Simulation summary

With r2SCAN, we obtain for AcPtAl2Ge (space group I4mm) a calculated band gap of 0.00 eV.
Calculations on K2Ag2TiSe4 (space group C222) with PBEsol yield a calculated band gap of 1.32 eV.
With r2SCAN, we obtain for La3IrPd (space group P-1) a calculated band gap of 0.00 eV.
Calculations on HoFeC2 (space group Amm2) with r2SCAN (remark: 4f levels left out) yield a calculated band gap of 0.00 eV.